DFT results

CsAgCl2 (P4/nmm)
functional: r²SCAN
conduction-band density of states effective mass: 0.38 m_e
smallest principal value of the conduction-band effective mass tensor: 0.36 m_e
electron effective mass in the heaviest direction: 0.44 m_e
interband spacing to the next-higher band at the electron band edge: 0.90 eV
valence-band DOS effective mass: 5.85 m_e
hole effective mass in the lightest direction: 1.11 m_e

Li3OsO4 (P21/c)
functional: r²SCAN
computed smallest valence-to-conduction band separation at the same k-point: 0.89 eV

spinel MgGa2O4
functional: HSE
computed smallest valence-to-conduction band separation at the same k-point: 5.15 eV
ρ_calc: 5.22 g/cm3
formation energy with respect to competing phases: 17 meV per atom
observed: density 5.298 g/cm³ (spinel, X-ray density)

Al1 Eu2 O6 Si1 (C2)
functional: r²SCAN
largest site-resolved magnetic moment: 6.46 μ_B
saturation magnetic polarisation J_s: 0.00 T
absolute spin polarisation at the Fermi level: 0.0 %